Computed values

1. Ba₂Cu₃S₆V (C2/c): r²SCAN+rVV10 total spin moment 0.00 μB per formula unit